First-principles data

At the r²SCAN level, Au₅Zn₃ (Cmmm, #65) shows an imaginary part of the interband dielectric function at 0.5 eV of 96, an imaginary part of the interband dielectric function at 0.75 eV of 44, an imaginary part of the interband dielectric function at 1 eV of 23, an imaginary part of the interband dielectric function at 1.25 eV of 15, an imaginary part of the interband dielectric function at 1.5 eV of 14 and an imaginary part of the interband dielectric function at 2 eV of 9.4. According to HSE, ordered MgIn₀.₂₅Al₀.₇₅CrS₄ (P2/m, #10) has a highest magnetic moment on any atom of 2.85 Bohr magnetons, a Js of 0.00 T and a FM stabilisation energy against the most favourable competing order of -6 meV per magnetic atom.